BaSi2 in P6/mmm was studied in PBEsol, where its density of electronic states g(E) within roughly 0.4 eV on either side of the Fermi level equals 0.527 states/eV per atom.

Hf4Ge2CN in P-3m1 was studied in r²SCAN, where its reflectance trough wavelength equals 540 nm and its R_min at the reflectivity dip equals 49 %.

Within r²SCAN, Ni5GaB2 in Immm is found to have a real dielectric function ε1(633 nm) of -6.4 and an optical dielectric constant (imaginary part, 633 nm) of 16.

IrIn2 in C2/m (+3% biaxial strain in the (001) plane) was studied in r²SCAN, where its V/N equals 20.7 Å^3/atom.

Ti3SiO in Cmcm was studied in r²SCAN, where its plasma frequency along the a axis equals 3.2 eV, its plasma energy ħω_p in the b direction equals 2.2 eV and its c-axis plasma frequency equals 3.6 eV.

Within r²SCAN, BiAlO3 in I4/mcm is found to have an average electron effective mass of 0.25 mₑ.

Within r²SCAN, La2MgPtO6 in R-3 (remark: without LO-TO splitting) is found to have a highest Γ-point phonon frequency of 697 cm^-1.

Fe3Al2Sn in P-3m1 was studied in PBEsol, where its density of electronic states g(E) within roughly 0.2 eV on either side of the Fermi level equals 1.012 states/eV per atom, its DOS spin polarization near EF equals -53.62 %, its Hill-averaged shear modulus GH equals 102.8 GPa, its VRH-averaged elastic modulus E equals 260.8 GPa, its elastic constant C11 equals 340.3 GPa and its elastic constant C12 equals 119.8 GPa.

the AlGaN2 (100) [wurtzite (11-20)]/MgAl2O4 (111) interface was studied in r²SCAN+rVV10 with HSE06 band edges, where its valence band lineup (AlGaN2 measured from MgAl2O4) equals 0.68 eV and its conduction band lineup (AlGaN2 measured from MgAl2O4) equals -2.20 eV.

Within r²SCAN, Gd2SCl4 in C2/c is found to have a 5d-projected electron count per Gd site in the occupied bands of 1.6, a 4f-projected electron count per Gd site in the occupied bands of 7.1, a mean energy of the filled gadolinium 4f states measured from the valence band edge of -4.05 eV, a 3p-projected electron count per S site in the occupied bands of 4.7, a mean energy of the filled sulfur 3p states measured from the valence band edge of -0.95 eV and a 3p-projected electron count per Cl site in the occupied bands of 5.4.

Within HSE06, C5FeSe5 in C2/c is found to have an average electron effective mass of 2.84 mₑ.

Mn3Ti3Sb2O16 in P1 was studied in r²SCAN+U, where its 3d-projected electron count per Mn site in the occupied bands equals 4.9, its mean energy of the filled manganese 3d states measured from the valence band edge equals -4.22 eV, its 3d-projected electron count per Ti site in the occupied bands equals 1.9, its mean energy of the filled titanium 3d states measured from the valence band edge equals -4.43 eV, its 5s-projected electron count per Sb site in the occupied bands equals 0.7 and its mean energy of the filled antimony 5s states measured from the valence band edge equals -9.15 eV.

Within r²SCAN+rVV10, TlIBr3 in P-1 is found to have a mean energy of the filled bromine 4p states measured from the valence band edge of -1.75 eV.

Within r²SCAN+rVV10, KCaBr3 in Cmcm is found to have an average electron effective mass of 0.80 mₑ.

A (0001)-oriented surface of Pr5Sn3 in P63/mcm (a half-occupied layer of Pr termination above Pr3Sn3) was studied in r²SCAN, where its specific surface energy equals 0.83 J/m².

AgCuIn2S4 in I-4 was studied in HSE06 with spin–orbit coupling, where its undoped electrical conductivity over relaxation time along the a axis at 900 K equals 0.0030 ×10¹⁸ per Ω m s and its ratio of c-axis electrical conductivity to relaxation time at 900 K without doping equals 0.0030 ×10¹⁸ per Ω m s.

K4Ti4OI12 in Cm was studied in r²SCAN+U+rVV10, where its V/N equals 36.0 Å^3/atom.

ZrRhPdIn in F-43m was studied in r²SCAN, where its calculated band gap equals 0.00 eV.

Within r²SCAN, V3CrRu6Zn2 in P-3m1 is found to have a mass per unit volume of 9.85 g/cc, a decomposition energy (negative if stable) of 17 meV/atom, a cohesive energy of 5.12 eV per atom and an electronic DOS g(EF) of 0.55 per eV per atom.

Within r²SCAN, CaWB4 in Pbam is found to have a magnetic moment of 0.00 μ_B/atom.

Within r²SCAN+U, MnSeO4·H2O in C2/c (at 300 K) is found to have a v_median of heat-carrying phonons of 2.1 km/s.

Within r²SCAN, AuCr4S8 in F-43m is found to have a plasma frequency of 2.07 eV, a r.m.s. Fermi speed of 2.60 ×10⁵ m/s, a product of resistivity and mean free path of 35.0 ×10⁻¹⁶ Ω m² and a spin polarization of the current of 11 %.

Within PBEsol, a (11-21)-oriented surface of MgSi11C11 in P3m1 (remark: may be polar) is found to have a specific surface energy of 3.07 J/m².

K2SBr3Cl3 in Fmm2 was studied in MS0, where its average electron effective mass equals 0.46 mₑ.